- a-Hf0.67Si0.26Al0.07O1.48N0.32: r2SCAN+rVV10 (remark: a learned potential made the glass) mass density (ρ) 7.592 g/cm^3, tensile modulus 138.462 GPa, mean cation coordination number 5.493, average bond length d_avg 2.016 angstrom, energy of formation ΔEf -3.094 eV per atom
- Mg3FeAl12Si4O24(BO3)4 (space group Pm, no. 6): r2SCAN+U magnetization M 0.00 μB/atom
- RhVOF4 (space group P-1, no. 2): r2SCAN+U V/N 12.0 Å^3/atom
- Gd2Si2O7 (gadolinium disilicate) (space group P21/c, no. 14): r2SCAN meta-GGA root-mean-square displacement of Gd along one axis at 0 K 0.032 angstrom, root-mean-square displacement of Si along one axis at 0 K 0.040 angstrom, root-mean-square displacement of O along one axis at 0 K 0.055 angstrom
- CuCd2InS4 (space group I-42m): HSE06 + SOC thermoelectric power of the undoped crystal at 900 K with density-of-states scattering -791 uV/K
- MnRhPtIn (space group I-4m2, no. 119): r2SCAN meta-GGA density of states at the Fermi level 0.17 per eV per atom
- ScPd4Ag (space group C2/m, no. 12): r2SCAN meta-GGA bulk modulus B 150 GPa
- Sn3Sb4 (space group P-43m): r2SCAN+rVV10 B/G 1.90, longitudinal elastic wave velocity (vl) 3.17 km s⁻¹, transverse acoustic velocity 1.76 km s⁻¹, average speed of sound 1.97 km s⁻¹, θD 180 K, amorphous limit of the lattice thermal conductivity 0.35 W/m·K